Simulation summary

compound  symmetry  case  theory  remark  result
ZrGa2  Cmmm  -  r2SCAN  -  vibrational free energy at 50 K 29 meV per atom; vibrational free energy at 100 K 25 meV per atom; vibrational free energy at 200 K 6 meV per atom; vibrational free energy at 298 K -24 meV per atom; vibrational free energy at 600 K -160 meV per atom; vibrational free energy at 1000 K -399 meV per atom
NaBeSb  P63/mmc  -  r2SCAN  -  BTE-calculated LTC along the a axis at 300 K using r2SCAN 9.35 W/(m K); κph(300 K) parallel to b from the Peierls–Boltzmann equation at the r²SCAN level 9.35 W/(m K); κph ∥ c (300 K, BTE, r2SCAN) 1.43 W/(m K); phonon mean-free-path at a normalised accumulated thermal conductivity of 0.5 at 300 K (Peierls–Boltzmann equation, r²SCAN) 33.8 nm; directionally averaged lattice thermal conductivity κl at 300 K for a monoisotopic composition (Peierls–Boltzmann equation, r2SCAN) 6.76 W/(m K); four-phonon contribution to the total scattering rate of heat-carrying phonons at 300 K (BTE, r2SCAN) 26.5 %
FeNi2Te4  C2/m  at 5 GPa  r2SCAN  -  lowest zone-center optical phonon frequency (negative if imaginary) 60.67 cm⁻¹
amorphous Y40O60  -  interstitial fluorine (F(i)), mean over sites  HSE06  this method failed its lab check; a learned potential made the glass; the carrier often lies away from the defect  (0/-) CTL above the VBM 1.02 eV; (0/-) CTL below the CBM 4.17 eV